Task: estimate the r2SCAN meta-GGA result for Zr₆P₂O (space group C2/m, no. 12).
Answer: shear modulus 73.8 GPa, Young's modulus 190 GPa, Poisson's ratio 0.28, mass per unit volume 6.49 g/cm3, inverse volume compressibility 146 GPa and universal anisotropy 0.50

Task: estimate the r2SCAN shifted to the HSE06 gap result for Li₃Ho₂ErSe₆ (space group C2/m, no. 12) (remark: 4f levels left out).
Answer: calculated excess of the optical onset over the energy gap 1.18 eV, direct absorption edge (α = 10 μm⁻¹) 3.63 eV, direct absorption coefficient at 589 nm 0.00 per μm and ideal PCE at 0.5 μm absorber thickness (direct transitions only) 0.6 %